Simulation summary

SmRh3 (#166) by DFT (PBE) → density 10.69 g/cm³, energy above competing phases 5 meV/atom, states at Fermi level 1.04 per eV per atom
TaWN (#129) by DFT (PBEsol) → density 17.06 g/cm³, mean distance to the nearest neighbour 2.176 Å, lattice constant a 3.073 Å, lattice constant c 7.805 Å, mean distance from the W site to its first shell of neighbours 2.166 Å
LiAl7 (#123) by DFT (PBEsol) → density 2.50 g/cm³, states at Fermi level 0.36 per eV per atom
CsMnFeSe3 (#20) by r2SCAN meta-GGA → density 4.44 g/cm³, energy above competing phases 11 meV/atom, cohesive energy 3.66 eV/atom
Ni3Be2Zn3 (#123) by r2SCAN meta-GGA → density 7.54 g/cm³, cohesive energy 3.53 eV/atom, states at Fermi level 0.28 per eV per atom
Ag2RuO2(AsO4) (#2) by r2SCAN meta-GGA → density 5.96 g/cm³, energy above competing phases 34 meV/atom, cohesive energy 4.07 eV/atom
LiLa4Y (#194) by r2SCAN meta-GGA → density 5.07 g/cm³, cohesive energy 3.53 eV/atom, states at Fermi level 0.769 per eV per atom
CsIrAs (#129) by r²SCAN+rVV10 → density 6.69 g/cm³, energy above competing phases 29 meV/atom, cohesive energy 4.27 eV/atom, states at Fermi level 0.54 per eV per atom
TlAgW2O8 (#2) by r2SCAN meta-GGA → density 8.56 g/cm³, energy above competing phases 20 meV/atom, cohesive energy 5.35 eV/atom
SrRh2B2 (#70) by r2SCAN meta-GGA → density 6.93 g/cm³, energy above competing phases -40 meV/atom, cohesive energy 5.64 eV/atom, states at Fermi level 0.18 per eV per atom
RbRh2As2 (#139) by DFT (PBE) → density 6.32 g/cm³, energy above competing phases -162 meV/atom, cohesive energy 4.24 eV/atom, states at Fermi level 0.33 per eV per atom
Ca2Pt3Ga (#166) by r2SCAN meta-GGA → density 11.00 g/cm³, energy above competing phases -19 meV/atom, cohesive energy 5.06 eV/atom, states at Fermi level 0.38 per eV per atom